crystal & symmetry & functional & result \\
\hline
Sc5Ir4Ga intermetallic & P4/mmm, no. 123 & PET-OMAD-S (machine-learned potential) & unit cell volume (Z = 1) 166.0 Å³ \\
AlB2-type yttrium diboride & - & GGA-PBE & unit cell volume (3 atoms) 36.25 Å³ \\